Calculated properties

HISS gives BiGd₄SbC₄ (P4/mmm) a magnetic moment of 2.80 μB per atom.